Simulation summary

| formula | symmetry | system | theory | remark | result |
|---|---|---|---|---|---|
| rhombohedral Fe8NbMg3 | R3m, No. 160 | - | DFT-r2SCAN | - | 11 component of the elastic stiffness tensor in Voigt notation 206 GPa; 12 component of the elastic stiffness tensor in Voigt notation 74.5 GPa; 13 component of the elastic stiffness tensor in Voigt notation 60.4 GPa; 33 component of the elastic stiffness tensor in Voigt notation 206 GPa; 44 component of the elastic stiffness tensor in Voigt notation 66.9 GPa; 14 component of the elastic stiffness tensor in Voigt notation -8.5 GPa |
| triclinic InAsO4·H2O | P-1, No. 2 | at 300 K | DFT-r2SCAN | - | volumetric specific heat at constant volume 2.40 MJ/(m³ K) |
| KFeAlH6 | P312 | - | DFT-r2SCAN | - | CBM effective mass 1.50 m0 |
| trigonal Mo3SeCl7 | P3m1, No. 156 | - | r²SCAN+U+rVV10 | - | effective mass of holes in the a–b plane 14 m0; hole effective mass along the c axis 7.0 m0 |
| Sr6Co(CN2)2N3 | P21212 | (010) surface, ending in half a plane of N over C | DFT-r2SCAN | - | sphere-integrated magnetic moment of the topmost cobalt atoms 1.58 μ_B |
| Ag(100)–monolayer TiS3 interface | - | - | r²SCAN+rVV10 | - | work per unit area to rigidly separate the interface 0.785 J/m^2; interlayer distance 2.591 Å; WF of the contact 4.294 eV; change in vacuum level upon adsorption of the 2D material 0.631 eV |
| cubic ordered Zr0.5Ti0.5V2 | F-43m, No. 216 | - | PET-OMat-S (machine-learned potential) | without LO-TO splitting | highest optical phonon frequency at Γ 279 1/cm |
| orthorhombic ordered Na0.75Li0.25F | Cmmm, No. 65 | - | DFT-r2SCAN | - | distance to the convex hull 38 meV atom⁻¹; crystal binding energy relative to isolated atoms 4.01 eV atom⁻¹; theoretical density 2.83 g/cc |
| Mn2Sb3Te | Pm | - | DFT-r2SCAN | - | average QTAIM atomic volume of Mn 13.9 Å3; average QTAIM atomic volume of Sb 30.7 Å3; average QTAIM atomic volume of Te 32.8 Å3 |
| Si0.5B0.26Al0.24Ox glass | - | - | r²SCAN+rVV10 | a learned potential made the glass | average Born effective charge of Al 2.72 e; average Born effective charge of B 2.17 e; average Born effective charge of O -1.61 e; average Born effective charge of Si 3.21 e |
| orthorhombic ordered Nb3In0.25Ga0.75 | Pmmm, No. 47 | - | DFT-r2SCAN | - | CIELAB lightness L* 81; CIELAB a* (+ red, − green) 2; colour coordinate b* 3; colour coordinate C* (CIELAB) 3 |
| monoclinic CuAl2P4O14 | P21/c, No. 14 | - | r²SCAN+U | - | principal EFG component V_zz at the Cu site -11.2 ×10²¹ V/m²; EFG asymmetry parameter η at the Cu site 0.19; absolute value of the nuclear quadrupole coupling constant of copper 59.5 MHz; frequency of the uppermost Cu NQR line 29.9 MHz; principal EFG component V_zz at the Al site 0.76 ×10²¹ V/m²; EFG asymmetry parameter η at the Al site 0.36 |